DFT results

formula; space group; system; functional; remark; result
LiHg2TlTe2Se2; C2; -; hybrid DFT (HSE06); -; "calculated lowest direct bandgap 0.697 eV; hole conductivity effective mass (directional harmonic mean) 0.168 mₑ"
MnB4; Immm, orthorhombic; -; DFT (r2SCAN); -; "minimum B–B interatomic distance 1.70 Å; Mn–B nearest-neighbor distance 2.05 Å"
CuAl4Sb3Te2; I-4m2, tetragonal; temperature: 300; DFT (r2SCAN); -; lattice thermal conductivity along the c axis at room temperature (BTE, r2SCAN) 9.61 W/(m K)
Ca2RhRuO6; P21/c, monoclinic; -; DFT (r2SCAN); -; "energy above the hull (EAH) 0.0 meV atom⁻¹; energy of cohesion 5.32 eV per atom; density 5.58 g/cm^3"
SrMgCl4; I41/a; (001) surface; DFT (r2SCAN); -; surface ionization potential (IP) 8.01 eV
Ta2C(0001) on top of AgInS2(110); -; -; r²SCAN+rVV10; -; "shortest nearest-neighbor distance across the interface 2.45 Å; interfacial dipole energy 0.26 eV"
Ca2MgAg4Al3; P-4m2, tetragonal; -; DFT (r2SCAN); -; "magnitude of the Mg quadrupole coupling constant 2.28 MHz; highest ν_NQR(Mg) 0.684 MHz"
RuIrGaAl; Pmmm, orthorhombic; -; DFT (r2SCAN); -; "reflectivity for light of wavelength 450 nm 40 %; reflectivity for light of wavelength 550 nm 37 %; reflectivity for light of wavelength 633 nm 31 %; reflectivity for light of wavelength 650 nm 30 %"
Pb4STe3; C2/m, monoclinic; uniaxial strain ε = -0.75% along [010]; DFT (r2SCAN); doubtful; "average high-frequency dielectric constant 20.37; orientationally averaged refractive index in the long-wavelength limit 4.513"
KMgVCl6; C2/c, monoclinic; -; r²SCAN+U+rVV10; -; net magnetic moment μ 0.22 μ_B/atom
CdIn2GeAs4; I-42m, tetragonal; -; r²SCAN+rVV10; -; "Ge 4s-band center vs. VBM (occupied states) -9.45 eV; number of electrons in occupied 4p states per Ge atom 2.4; number of electrons in occupied 4s states per As atom 1.6; As 4s-band center vs. VBM (occupied states) -10.79 eV; number of electrons in occupied 4p states per As atom 3.8; As 4p-band center vs. VBM (occupied states) -2.68 eV"
PtSnTe; Pca21, orthorhombic; I_Te, under the most favorable growth conditions for the defect; r²SCAN with HSE06 band edges; further charges may be stable; "defect formation energy of the +1 charge state for EF at the valence band edge 1.03 eV; defect formation energy of the 0 charge state for EF at the valence band edge 1.19 eV"
ZrMn2Ga5; I4/mmm, tetragonal; -; DFT (r2SCAN); -; "Zr-4d N(EF) per eV per Zr atom 0.40; Mn-3d N(EF) per eV per Mn atom 0.59; Ga-4s N(EF) per eV per Ga atom 0.028; Ga-4p N(EF) per eV per Ga atom 0.13"
ScCu4Zn2Al; R-3m; -; DFT (r2SCAN); -; density of states at the Fermi level 0.38 per eV per atom
Ba4Te3Se; Cmmm, orthorhombic; -; r²SCAN+rVV10; -; "vibrational free energy at 50 K 14 meV atom⁻¹; vibrational free energy at 100 K 6 meV atom⁻¹; vibrational free energy at 200 K -27 meV atom⁻¹; vibrational free energy at 298 K -72 meV atom⁻¹; vibrational free energy at 600 K -255 meV atom⁻¹; vibrational free energy at 1000 K -557 meV atom⁻¹"
Ba3Pd2Ge4(110) slab; C2/m, monoclinic; 11.9 Å slab; HSE12s; -; WF 3.08 eV